Simulation summary

r2SCAN+rVV10, without spin-orbit coupling, averaged at 300 K, over all directions gives SrPr2Sc2O7 [Cmc21] a direction-averaged hole mass of 1.91 m_e.
r2SCAN, without spin-orbit coupling, averaged at 300 K, over all directions gives Ca<sub>2</sub>Mg<sub>6</sub>SnP<sub>6</sub> [R-3, rhombohedral] a direction-averaged hole mass of 1.21 m_e.